Computed values

At the AFQMC on cohesion (with the RPA's size correction) level, Sr5CaO6 (C2/m) shows a cohesive energy by AFQMC of 5.26 eV per atom and a share of the cohesive energy that comes from correlation of 35.8 %.

According to r²SCAN+rVV10, Fe(110) on ZrO2(111) (baddeleyite structure) (remark: this method failed a lab check: a work of adhesion's change between two substrates) has a work of separation of 1.71 J/m², a work of adhesion (at most twice the metal's surface energy) of 1.71 J/m² and a contact angle of 113 degrees. Measurements on Fe on ZrO2 find a work of adhesion of 1.37 J/m² (liquid metal, in Ar + H2, sessile drop contact angle).

According to r²SCAN, Chevrel phase InMo6Se8 (R-3) (remark: metallic, and in good metals electrons carry most of the heat) has a bulk over shear modulus of 2.36, a longitudinal sound speed of 2.96 km/s, a transverse sound speed of 1.54 km/s, a mean sound speed of 1.72 km/s, a Debye temperature of 184 K and a minimum lattice thermal conductivity of 0.43 W/(m K).

According to r²SCAN, Pd8Al2S (C2/m) has a shear modulus of 36.0 GPa, a Young's modulus of 100 GPa, a Poisson ratio of 0.39, a density of 9.55 g/cm³, a hydrostatic bulk modulus of 153 GPa and a universal anisotropy index of 1.2.